Calculated properties

r²SCAN run on scheelite-type hafnium orthosilicate, (101) surface plane, terminated by O over Si, O, O and HfO finished: surface energy = 1.87 J/m2
r²SCAN run on Cu2 Mg1 S4 Si1 (Pmn2₁, #31), (010) surface plane finished: surface energy = 0.27 J/m2
r2SCAN+U run on Mo1 O6 Y3 (R3̄, #148), (0001) surface plane finished: surface energy = 1.41 J/m2
HSE run on Cu1 Si1 Zr1 (Pnma, #62), (001) surface plane, film 7.2 angstroms in thickness (remark: doubtful: it includes the strain energy of another functional's geometry) finished: surface energy = 2.38 J/m2
r²SCAN run on Au2 Ca1 Cd5 (Immm, #71), (110) surface plane finished: surface energy = 0.70 J/m2
r²SCAN run on O7 Pb1 Ti3 (P2₁/m, #11), (101) surface plane finished: surface energy = 0.72 J/m2
r2SCAN+rVV10 run on Al2 S2 Se1 (I4₁md, #109), (100) surface plane finished: surface energy = 0.70 J/m2
rev-vdW-DF2 run on Ag1 S1 Se1 Y1 (R3̄m, #166), (101̄1) surface plane, film 11.2 angstroms in thickness (remark: doubtful: it includes the strain energy of another functional's geometry) finished: surface energy = 0.89 J/m2
r2SCAN+SOC run on S1 Si1 Y2 (I4₁/amd, #141), (101) surface plane, film 10.1 angstroms in thickness finished: surface energy = 1.32 J/m2
r2SCAN+rVV10 run on Ag2 Cd1 S4 Sn1 (I4̄, #82), (103) surface plane finished: surface energy = 0.62 J/m2
r2SCAN+rVV10 run on Ag1 Ga1 S1 Te1 (Cc, #9), (201̄) surface plane finished: surface energy = 0.47 J/m2
r²SCAN run on Mo3 O12 Sr4 Ti1 (P4/mmm, #123), (100) surface plane finished: surface energy = 1.30 J/m2
r²SCAN run on Cu1 Ga2 Ti1 (P4/mmm, #123), (001) surface plane, terminated by a half-occupied layer of Ga over TiCu finished: surface energy = 2.11 J/m2
r2SCAN+rVV10 run on BaAg2BiP (P4/nmm), (112) surface, ending in P over Ag finished: surface energy = 0.68 J/m2
r2SCAN+U run on Ga1 Gd1 Mn1 O6 Sr1 (P2₁, #4), (100) surface plane finished: surface energy = 1.46 J/m2
r²SCAN run on C3 Co1 N3 Sr3 (P6₃/m, #176), (213̄0) surface plane, nonmagnetic calculation finished: surface energy = 0.68 J/m2
GGA-PBEsol run on Ag1 Au1 Pd1 Sn1 (P3m1, #156), (112̄0) surface plane, film 9.2 angstroms in thickness finished: surface energy = 0.77 J/m2
r²SCAN run on Hf2TlC (P63/mmc), (10-12) surface finished: surface energy = 2.04 J/m2
r2SCAN+rVV10 run on Ag2 Cu1 Ta1 Te4 (P4̄2m, #111), (100) surface plane finished: surface energy = 0.44 J/m2
r2SCAN+rVV10 run on In1 O6 Sb3 (C2, #5), (110) surface plane finished: surface energy = 0.67 J/m2
r²SCAN run on Al5 O8 (P6₃mc, #186), (101̄0) surface plane, terminated by a half-occupied layer of O over O finished: surface energy = 1.29 J/m2
r²SCAN run on C4 Hg2 Sc2 Ta3 (R3̄m, #166), (0001) surface plane finished: surface energy = 0.81 J/m2
optB86b-vdW run on Au1 Mg1 Pd1 Y1 (F4̄3m, #216), (110) surface plane, film 11.9 angstroms in thickness (remark: doubtful: it includes the strain energy of another functional's geometry) finished: surface energy = 1.20 J/m2
r²SCAN run on Lu2In (P63/mmc), (10-12) surface finished: surface energy = 1.22 J/m2
r²SCAN run on As1 Ba1 F1 Zn1 (P4/nmm, #129), (102) surface plane, terminated by ZnF over BaAs finished: surface energy = 0.49 J/m2
r²SCAN run on Ge1 K2 S4 Zn1 (C2/c, #15), (201) surface plane finished: surface energy = 0.18 J/m2
r²SCAN run on barium monoxide (I4₁md, #109), (103) surface plane finished: surface energy = 0.70 J/m2
r²SCAN run on Bi2 Na4 O5 (P1̄, #2), (011̄) surface plane finished: surface energy = 0.34 J/m2
r²SCAN run on LaCuGe2 (Cmcm), (001) surface, 8.4 Å film finished: surface energy = 0.99 J/m2
r²SCAN run on Tm4NiIn (F-43m), (100) surface, no spin finished: surface energy = 1.29 J/m2
r2SCAN+rVV10 run on Ca1 In1 Se8 Y3 Zn1 (Pmc2₁, #26), (010) surface plane finished: surface energy = 0.74 J/m2
r2SCAN+rVV10 run on Ba7 Bi3 O2 (I4/mmm, #139), (101) surface plane, terminated by a half-occupied layer of Ba over BaO finished: surface energy = 0.58 J/m2